Calculated properties

Te<sub>2</sub>O<sub>5</sub> (tellurium pentoxide) (No. 4); r²SCAN+rVV10; cell volume V: 192.5 Å³; number of atoms in the cell: 14
Sr<sub>2</sub>LaF<sub>7</sub> (strontium lanthanum fluoride) (No. 44); DFT (r2SCAN); unit cell volume: 297.2 Å³; number of formula units Z: 2
Ni-Cu-Al compound NiCuAl<sub>2</sub> (No. 225); r²SCAN+rVV10; conventional cell volume: 194.9 Å³; number of formula units Z: 4
Mg<sub>2</sub>Ta<sub>2</sub>O<sub>7</sub> (magnesium tantalum oxide) (No. 227); DFT (r2SCAN); cell volume V: 1059 Å³; number of atoms in the cell: 88